Computed values

compound	symmetry	system	functional	computed bandgap energy [eV]	lab value
Rb2Li2US4	C2/m	-	HSE06	2.86	-
MgSiO<sub>3</sub> post-perovskite	Cmcm	(110) slab, 7.7 Å film	HSE06	4.50	bulk MgSiO3 (enstatite, Pbca): band gap = 8.8 eV (300 K, normal-incidence specular reflectance)
Hf<sub>2</sub>Ge<sub>8</sub>TaMoF<sub>32</sub>	P-1	-	HSE06	3.63	-
YHfTaO6	P-31c	-	HSE06	5.77	-
RhRuBaP<sub>2</sub>	I-4m2	(100) slab, 4.0 Å film	HSE06	0.00	-
CsBaHgBi	F-43m	-	r²SCAN	0.85	-
GaInSe<sub>3</sub>	Cc	-	r²SCAN+rVV10	1.28	-
InAg<sub>4</sub>Sc<sub>5</sub>	P4/mmm	+2.25% biaxial strain in the (001) plane, other dimensions held	TPSS	0.00	-
Mo<sub>3</sub>W<sub>2</sub>Ta<sub>3</sub>	Immm	(010) slab, 11.2 Å film	HSE06	0.00	-
Ta<sub>3</sub>Ti	P4/mmm	-	r²SCAN	0.00	-
Eu5O4(SeO3)2Br3	C2/m	-	HSE06	2.23	-
K<sub>2</sub>CsPO<sub>4</sub>	I-42m	at 5 GPa	vdW-DF3-opt2	4.44	-
ZrSe<sub>2</sub>	-	two-dimensional crystal, on the lattice of ZrS2	LDA	0.00	-
C<sub>3</sub>H<sub>2</sub>F<sub>6</sub>O<sub>4</sub>S<sub>2</sub>	P2<sub>1</sub>	-	sX-LDA	7.05	-
Zn<sub>12</sub>Mg<sub>4</sub>TeS<sub>15</sub>	R3m	-	evGW0	3.93	-
Re<sub>2</sub>SrBa<sub>3</sub>N<sub>6</sub>	P-3m1	-	HSE06	3.08	-